SrCa₃Ti₄O₁₂ in Pm, #6 / DFT-r2SCAN (remark: without LO-TO splitting) / highest optical phonon frequency at Γ 819 cm-1
Ca5Sn2As6 in Pbam / r2SCAN+rVV10 / formation energy -1.1 eV per atom
Y₅Co₂Cu in I4/mcm, #140 / DFT-r2SCAN / number of electrons in occupied 4d states per Y atom 2.1 / occupied Y 4d band center relative to the Fermi level -1.60 eV / number of electrons in occupied 3d states per Co atom 7.9 / occupied Co 3d band center relative to the Fermi level -1.94 eV / number of electrons in occupied 3d states per Cu atom 9.7 / occupied Cu 3d band center relative to the Fermi level -3.08 eV
K₂PdS₂ in Immm, #71 / DFT-r2SCAN / elastic stiffness C11 112 GPa / elastic stiffness C12 27.9 GPa / elastic stiffness C13 15.3 GPa / elastic stiffness C22 64.3 GPa / elastic stiffness C23 16.3 GPa / elastic stiffness C33 61.1 GPa
MnNi7 in Fm-3m, -2.25% biaxial strain in the (001) plane, other dimensions held / DFT-r2SCAN (remark: without LO-TO splitting) / highest optical phonon frequency at Γ 350 cm-1
fluorite-type PtSn₂, biaxially strained by +0.75% in the (111) plane / LDA+SOC / density of states within about 0.2 eV of the Fermi energy 0.380 states/eV per atom / average Fermi velocity 8.087 10⁵ m/s
Cs₂PuBr₅Cl in Cm, #8 / r2SCAN+U / average Bader volume of Cs 40.5 Å^3 / average Bader volume of Pu 18.7 Å^3 / average Bader volume of Br 40.9 Å^3 / average Bader volume of Cl 36.2 Å^3
Al₂VO₅ in Cmcm, #63 / r2SCAN+U / crystallographic density D_x 3.82 g cm⁻³ / decomposition energy (negative if stable) 41 meV/atom
a-Ga₀.₉Zr₀.₁O₁.₅₅/1L WS₂ insulator-semiconductor interface / r2SCAN with hybrid band edges (remark: a learned potential made the glass; this method failed its lab check) / conduction band offset (barrier for electrons) -0.029 eV / valence band offset (barrier for holes) 2.863 eV
YCrS₃ in Pnma, #62 / DFT-r2SCAN / formation energy -1.7 eV per atom
CrMn2Pt9 in P4/mmm / DFT-r2SCAN (remark: metallic, and in good metals electrons carry most of the heat) / K/μ 2.53 / longitudinal sound velocity 4.46 km s⁻¹ / shear-wave speed c_s 2.27 km s⁻¹ / mean acoustic wave velocity 2.54 km s⁻¹ / θ_D 307 K / κ_min 0.83 W/m·K
NpRh₂Ge₂ in I4/mmm, #139, under uniaxial strain of +1.5% in the [001] direction / BEEF-vdW (remark: doubtful: the cell isn't fully relaxed) / density of states within about 0.2 eV of the Fermi energy 1.134 states/eV per atom / spin polarisation in the vicinity of the Fermi level 58.91 % / largest atomic spin magnetic moment 4.005 μB / E_strained − E_unstrained -13.73 meV/atom / σ_uniaxial (tensile > 0) 2.347 GPa
CaNiAu in Imma, #74 / DFT-r2SCAN / K_0 99 GPa
La₂MgZnTe₅ in Cmc2₁, #36, small electron polaron / r2SCAN+rVV10 (remark: no self-trapped carrier was found) / polaron self-trapping energy 0.00 eV
BaGe₂As₂ in P4₂mc, #105, Si substituting for As / r2SCAN+rVV10 with HSE06 band edges / acceptor ionization energy (0/−) 0.11 eV / E_c − ε(0/−) 0.59 eV
tantalum hemicarbide in Fd3̄m, #227 / DFT-PBEsol / density of states within about 0.4 eV of the Fermi energy 0.657 states/eV per atom